Simulation summary

RuIr3 [#12], neutral iridium monovacancy (VIr) (site 1 of 3), 32-atom supercell; r²SCAN; density of states within about 0.4 eV of the Fermi energy 0.921 states/eV per atom
Sc6SiGeS4 [#47], 1:1 superlattice; HSE06; density of states within about 0.4 eV of the Fermi energy 0.247 states/eV per atom
TiWMoAl9 [Fmm2], neutral Al vacancy (next to 8 Al, 2 Mo and 2 W), 36-atom cell; r2SCAN+SOC; density of states within about 0.4 eV of the Fermi energy 0.240 states/eV per atom
HfZr5C3N3 [P3m1]; r2SCAN-L; density of states within about 0.4 eV of the Fermi energy 0.258 states/eV per atom
PdAu4In [#12], neutral gold monovacancy (VAu) (next to 7 Au, 3 In and 2 Pd), 36-atom supercell; HLE17; density of states within about 0.4 eV of the Fermi energy 0.292 states/eV per atom
Ti4MnCr [#65], 1:1 superlattice; v2-sregTM; density of states within about 0.4 eV of the Fermi energy 1.462 states/eV per atom
HfNbTaTiC4 [#2]; HSE12+SOC; density of states within about 0.4 eV of the Fermi energy 0.215 states/eV per atom
Mg9In2Al [#123]; SOGGA; density of states within about 0.4 eV of the Fermi energy 0.398 states/eV per atom